{"formula": "NaCuTiS3", "sg": "Pnma, #62", "xc": "r2SCAN", "EFG tensor eigenvalue V_zz for Na [×10²¹ V/m²]": 0.40, "η_Q(Na)": 0.43, "size of the Na NMR quadrupolar coupling C_Q [MHz]": 0.993, "highest-frequency Na NQR line [MHz]": 0.512, "EFG tensor eigenvalue V_zz for Cu [×10²¹ V/m²]": 1.62, "η_Q(Cu)": 0.43}
{"formula": "CdBeTe2", "sg": "P-4m2, #115", "xc": "r2SCAN+rVV10 and r2SCAN", "remark": "signs depend on the cell's orientation", "piezoelectric strain constant d15 [pC/N]": -0.5, "piezoelectric strain constant d31 [pC/N]": 0.1}
{"formula": "Ba2LaTaO6", "sg": "C2/m, #12", "case": "(001) in-plane biaxial strain of -3%", "measured": "unstrained Ba2LaTaO6 (phase not stated): static permittivity 37.1 (ceramic, microwave frequency)", "xc": "r2SCAN", "static dielectric constant κ": 30.3}
{"formula": "Y2FePuO8", "sg": "Cmmm, #65", "xc": "r2SCAN+U", "energy above the ground-state hull [meV per atom]": 151, "crystal density [g/cm³]": 6.16, "E_form (SOC) [eV atom⁻¹]": -2.908}